Simulation summary

r2SCAN run on hexagonal NiSc6Si2 (No. 189) finished: plasma frequency = 2.38 eV, v_F,rms = 2.51 ×10⁵ m/s, figure of merit ρ_0λ = 25.8 ×10⁻¹⁶ Ω m², lowest free-carrier plasma energy = 1.29 eV, plasma frequency along the direction where it is highest = 3.69 eV, electrical resistivity times electron mean free path (ρ·λ) for transport along the best axis = 12.1 ×10⁻¹⁶ Ω m²